{"compound": "SnGe", "space_group": "P3m1", "system": "at 1.5 GPa", "method": "PET-OMat-S (machine-learned potential)", "lowest ω_opt(Γ) (< 0 if imaginary) [1/cm]": 31.18}
{"compound": "orthorhombic La3SbN2", "space_group": "Pmmn, #59", "method": "r2SCAN+SOC", "remark": "The undoped crystal's own electrons and holes change the coefficient by 10 μV/K or more up to 10¹⁸ per cm³ at 300 K, up to 10¹⁹ at 600 K and up to 10²⁰ at 900 K, and the second set's often at heavier doping and lower temperature too. Those values hang on the gap, and on giving electrons and holes the same relaxation time. r2SCAN usually makes a gap too narrow. HSE06 gives these bands a gap of 0.25 eV", "intrinsic electron or hole concentration at 300 K [per cm³]": 4.9e+17, "intrinsic electron or hole concentration at 600 K [per cm³]": 5.6e+18, "intrinsic electron or hole concentration at 900 K [per cm³]": 1.7e+19}
{"compound": "BaSr2La2YTe6", "space_group": "P-3m1", "method": "r2SCAN+rVV10", "incompressibility [GPa]": 47}
{"compound": "Hf3Zr2Co2", "space_group": "C2/m", "method": "r2SCAN", "formation energy from the elements [eV per atom]": -0.18}
{"compound": "trigonal TiV2Pd9", "space_group": "P-3m1, #164", "system": "double counting: fixed, bands: pbesol, kelvin: 600", "method": "PBEsol+DMFT at 600 K with a fixed double counting", "magnetic-ion character at the poorer band edge in DMFT, set to 0 if gapless or if a wide band determines the gap [%]": 0.00}
{"compound": "trigonal Pt2InS3", "space_group": "P-3m1, #164", "method": "HSE06", "calculated band gap Eg [eV]": 0.00}
{"compound": "cubic MgTaCo4", "space_group": "F-43m, #216", "method": "r2SCAN", "⟨V_Bader⟩(Mg) [Å³]": 5.1, "⟨V_Bader⟩(Ta) [Å³]": 16.2, "⟨V_Bader⟩(Co) [Å³]": 13.8}
{"compound": "delafossite CuGaO2", "space_group": "R-3m", "system": "neutral O vacancy, O-rich", "method": "r2SCAN", "defect formation energy [eV]": 5.00}
{"compound": "tetragonal ScInN2", "space_group": "P4/nmm, #129", "method": "PBEsol", "calculated band gap Eg [eV]": 0.40}
{"compound": "triclinic Na2ZrGe2O7", "space_group": "P-1, #2", "method": "r2SCAN", "first moment of the normalized sodium partial phonon density of states [1/cm]": 170, "first moment of the normalized zirconium partial phonon density of states [1/cm]": 230, "first moment of the normalized germanium partial phonon density of states [1/cm]": 304, "first moment of the normalized oxygen partial phonon density of states [1/cm]": 446}
{"compound": "rhombohedral CsHf2(AsO4)3", "space_group": "R-3c, #167", "method": "r2SCAN", "electron effective mass [m_0]": 0.57}
{"compound": "cubic LaRhF6", "space_group": "Fm-3m, #225", "method": "r2SCAN", "mean atomic volume [Å^3/atom]": 19.8}
{"compound": "Sr2AlSi3", "space_group": "Imm2", "method": "r2SCAN with the coupling to phonons", "Sommerfeld coefficient γ (r2SCAN, SOC-corrected where applicable) [mJ/(mol K²)]": 7.46}
{"compound": "trigonal K2IrF6(0001)", "space_group": "P-3m1, #164", "system": "K termination above 3 F, from the bulk band edges", "method": "r2SCAN", "valence band maximum below the vacuum level [eV]": 5.51}
{"compound": "tetragonal Pt5PbSi", "space_group": "P4/mmm, #123", "system": "mobile electrons", "method": "r2SCAN+SOC", "remark": "The undoped crystal's own electrons and holes change the coefficient by 10 μV/K or more up to 10²¹ per cm³ at 300 K, up to 10²¹ at 600 K and up to 10²¹ at 900 K, and the second set's often at heavier doping and lower temperature too. Those values hang on the overlap, and on giving electrons and holes the same relaxation time. HSE06 gives these bands no gap", "S at carrier concentration 1e+18 cm⁻³ and T = 300 K [μV K⁻¹]": -5, "S at carrier concentration 1e+19 cm⁻³ and T = 300 K [μV K⁻¹]": -5, "S at carrier concentration 1e+20 cm⁻³ and T = 300 K [μV K⁻¹]": -4, "S at carrier concentration 1e+21 cm⁻³ and T = 300 K [μV K⁻¹]": -4}
{"compound": "orthorhombic SmRh2Sn4", "space_group": "Pnma, #62", "method": "r2SCAN", "resistivity–mean free path product along the worst axis [×10⁻¹⁶ Ω m²]": 104}